Simulation summary

Crystal & Space group & Method & Result \\
\hline
CoNiGe$_{2}$Si$_{2}$ & R$\bar{3}$m & rev-vdW-DF2 & volume of the unit cell (hexagonal axes) 253.3 Å³; number of formula units Z 3 \\
1T-TaSe$_{2}$ & - & HSE06+D3(BJ) & volume of the unit cell (3 atoms) 60.71 Å³ \\